Computed values

According to r2SCAN+rVV10, La5S7 (space group #12) has a partial DOS of La 5d states at E_F per eV and La atom of 0.28, a partial DOS of La 4f states at E_F per eV and La atom of 0.044 and a partial DOS of S 3p states at E_F per eV and S atom of 0.015.
According to r2SCAN meta-GGA, HfLa2Mg (space group #123) has a partial DOS of La 5d states at E_F per eV and La atom of 0.99, a partial DOS of La 4f states at E_F per eV and La atom of 0.12 and a partial DOS of Hf 5d states at E_F per eV and Hf atom of 0.99.
According to r2SCAN meta-GGA, Cu5PtSc6 (space group #65) has a partial DOS of Sc 3d states at E_F per eV and Sc atom of 0.72, a partial DOS of Pt 5d states at E_F per eV and Pt atom of 0.12 and a partial DOS of Cu 3d states at E_F per eV and Cu atom of 0.11.
According to r2SCAN meta-GGA, Hf6SnBi (space group Pm-3) has a partial DOS of Hf 5d states at E_F per eV and Hf atom of 1.37, a partial DOS of Sn 5s states at E_F per eV and Sn atom of 0.023, a partial DOS of Sn 5p states at E_F per eV and Sn atom of 0.22, a partial DOS of Bi 6s states at E_F per eV and Bi atom of 0.025 and a partial DOS of Bi 6p states at E_F per eV and Bi atom of 0.17.
According to r2SCAN meta-GGA, Ba2LaO6Rh (space group #225) has a partial DOS of Ba 5d states at E_F per eV and Ba atom of 0.073, a partial DOS of La 5d states at E_F per eV and La atom of 0.11, a partial DOS of La 4f states at E_F per eV and La atom of 0.040, a partial DOS of Rh 4d states at E_F per eV and Rh atom of 1.97 and a partial DOS of O 2p states at E_F per eV and O atom of 0.23.
At the r2SCAN meta-GGA level, GeNb2Zr (space group #63) shows a partial DOS of Zr 4d states at E_F per eV and Zr atom of 0.57, a partial DOS of Nb 4d states at E_F per eV and Nb atom of 0.60, a partial DOS of Ge 4s states at E_F per eV and Ge atom of 0.007 and a partial DOS of Ge 4p states at E_F per eV and Ge atom of 0.11.
At the r2SCAN meta-GGA level, Ag5Te4 (space group #2) shows a partial DOS of Ag 4d states at E_F per eV and Ag atom of 0.075, a partial DOS of Te 5s states at E_F per eV and Te atom of 0.007 and a partial DOS of Te 5p states at E_F per eV and Te atom of 0.52.
At the r2SCAN meta-GGA level, Co2IrY6 (space group #12) shows a partial DOS of Y 4d states at E_F per eV and Y atom of 0.59, a partial DOS of Co 3d states at E_F per eV and Co atom of 0.47 and a partial DOS of Ir 5d states at E_F per eV and Ir atom of 0.15.
At the r2SCAN meta-GGA level, Al12Mg16Pd (space group #160) shows a partial DOS of Pd 4d states at E_F per eV and Pd atom of 0.18 and a partial DOS of Al 3p states at E_F per eV and Al atom of 0.31.
At the r2SCAN meta-GGA level, La2NSe (space group #166) shows a partial DOS of La 5d states at E_F per eV and La atom of 0.71, a partial DOS of La 4f states at E_F per eV and La atom of 0.10, a partial DOS of N 2p states at E_F per eV and N atom of 0.056 and a partial DOS of Se 4p states at E_F per eV and Se atom of 0.075.
At the r2SCAN meta-GGA level, BNiPt2 (space group #62) shows a partial DOS of Ni 3d states at E_F per eV and Ni atom of 1.19, a partial DOS of Pt 5d states at E_F per eV and Pt atom of 0.40 and a partial DOS of B 2p states at E_F per eV and B atom of 0.15.
According to r2SCAN meta-GGA, La3MgPd2 (space group #123) has a partial DOS of La 5d states at E_F per eV and La atom of 1.09, a partial DOS of La 4f states at E_F per eV and La atom of 0.12 and a partial DOS of Pd 4d states at E_F per eV and Pd atom of 0.20.